r²SCAN+U run on CaFe2O4 in Pnma finished: mean Bader charge (Ca) = 1.56 e, mean Bader charge (Fe) = 1.89 e, mean Bader charge (O) = -1.34 e
r2SCAN run on ZrCo5Ga7 in Imm2 finished: elastic constant (C11) = 248 GPa, elastic constant (C12) = 96.9 GPa, elastic constant (C13) = 78.6 GPa, elastic constant (C22) = 239 GPa, elastic constant (C23) = 81.1 GPa, elastic constant (C33) = 281 GPa
r2SCAN run on SrCu2GeS4 in P3221 finished: shear modulus = 33.0 GPa, Young's modulus = 84.6 GPa, Poisson ratio = 0.28, density = 4.17 g/cm³, hydrostatic bulk modulus = 64.7 GPa, universal anisotropy index = 0.01; vs measured: SrCu2GeS4 (trigonal): density 4 g/cm³ (directly measured, not X-ray)
PET-MAD-S 1.6 (machine-learned potential) run on In2Ga2Sb3As in P3m1, -3% biaxial strain in the (0001) plane finished: lowest optical phonon at the zone centre (negative if imaginary) = 29.29 cm⁻¹
r2SCAN run on intermetallic Sc12Co6Zn in Im-3, No. 204 finished: states at the Fermi level = 0.91 per eV per atom
HSE06 run on ordered In0.5Al0.5P0.25Sb0.75 in P3m1, No. 156 finished: lowest optical phonon at the zone centre (negative if imaginary) = 34.78 cm⁻¹
r2SCAN run on SnEuTeO6 in P312, No. 149 finished: formation energy = -1.94 eV/atom
r2SCAN run on intermetallic Co2IrGa3 in P4/mmm, No. 123 finished: states at the Fermi level = 0.25 per eV per atom
r2SCAN run on intermetallic RuPtAg in P4/nmm, No. 129 finished: unscreened plasma energy of free electrons = 6.45 eV, least unscreened plasma energy over polarisations = 4.15 eV, plasmonic quality −ε1/ε2 at 633 nm = 0.68, sunlight absorbed by an opaque piece = 24 %, daylight through a 10 nm film = 13 %, width of hyperbolic range = 0.00 eV
r2SCAN run on La2ScSi2 in Immm finished: largest spin moment within a sphere = 0.31 μB
r²SCAN+rVV10 run on (C6H4O2)(C6I2F4) in P-1, No. 2 finished: nearest neighbours (C–H) = 1.08 Å, nearest neighbours (C–O) = 1.23 Å, nearest neighbours (C–C) = 1.34 Å, nearest neighbours (C–F) = 1.34 Å, nearest neighbours (C–I) = 2.08 Å
r²SCAN+rVV10 run on ordered Cs0.5Rb0.5ZnAs in P-3m1, No. 164 finished: nearest neighbours (Zn–As) = 2.44 Å, nearest neighbours (Rb–Zn) = 3.64 Å, nearest neighbours (Cs–As) = 3.80 Å